Calculations on ZrTiCo11 (space group Imm2) with r²SCAN yield a volume of 12.1 Å³/atom.
Calculations on Hf2WNi (space group P4/mmm) with r²SCAN yield a states at Fermi level with spin-orbit coupling of 0.81 per eV per atom and a cohesive energy with spin-orbit coupling of 6.19 eV/atom.
With PBEsol, we obtain for Zr2VAl3 (space group R-3m) a magnetic moment of 0.03 μB/atom.
Calculations on CaIrInSn (space group Amm2) with r²SCAN yield an absorption of a small sphere in water (400 to 700 nm) of 18 μm²/μm³ and an absorption of a small sphere in water (700 to 1350 nm) of 6.8 μm²/μm³.
With r2SCAN+rVV10, we obtain for Hg2SiO4 (space group Fddd) a formation energy of -1.55 eV/atom.
Calculations on BaMgTe2O7 (space group Ama2) with r²SCAN yield a quadrupole coupling size (Mg) of 9.14 MHz and a highest NQR line (Mg) of 2.71 MHz.
With r²SCAN, we obtain for Y6PtAs2Se3 (space group C2/m) an interband ε2 (3 eV) of 6.7 and an interband ε2 (5 eV) of 8.2.
Calculations on CaNi2Cu3 (space group P6/mmm) with r²SCAN (remark: metallic, and in good metals electrons carry most of the heat) yield a bulk over shear modulus of 2.13, a longitudinal sound speed of 5.34 km/s, a transverse sound speed of 2.87 km/s, a mean sound speed of 3.21 km/s, a Debye temperature of 396 K and a minimum lattice thermal conductivity of 1.1 W/(m K).
With r²SCAN, we obtain for La2Ni3GaSi4 (space group P-4m2) a permittivity at 633 nm (ε1) of 2.8 and a permittivity at 633 nm (ε2) of 17.
With r2SCAN+D3(BJ), we obtain for HfNAt (space group Pmmn) a computed band gap of 1.47 eV.
Calculations on strontium metatantalate (SrTa2O6) (space group C2/m) (sheared by +3.6% between the [100] and [010] axes) with PET-OMAD-S+D3(BJ) (machine-learned potential) yield an energy relative to the unstrained cell of 2.478 meV/atom and a shear stress of 1.557 GPa.
Calculations on YBiO2Se (space group Cmcm) with PBEsol yield a longitudinal speed of sound in a polycrystal of 4.124 km/s, a transverse speed of sound in a polycrystal of 2.123 km/s and an elastic Debye temperature of 272.2 K.
Calculations on Sr2VWO6 (space group Fm-3m) with r2SCAN+U shifted to the HSE06 gap yield a refractive index at long wavelengths of 3.09, an electronic permittivity of 9.53, a refractive index at 589 nm of 0.85, an onset of direct absorption at 1 per μm of 1.41 eV, a computed onset above band gap of 0.54 eV and an onset of direct absorption at 10 per μm of 1.46 eV.
With r2SCANh, of the electrons alone, at long wavelengths, we obtain for cadmium metatantalate (CdTa2O6) (space group Pmn21) a birefringence of 0.058 and a refractive index of 2.203.
Calculations on Tb_Y in YMgInS4 (space group Imma) with r2SCAN with HSE06 band edges yield a unpaired electrons outside 4f shells (charge +1) of 1 and a unpaired electrons outside 4f shells (charge 0) of 0.00.
Calculations on Mg2Al2Se5 (space group P-3m1) (at 3 GPa) with SCAN+rVV10 yield a volume of 21.8 Å³/atom.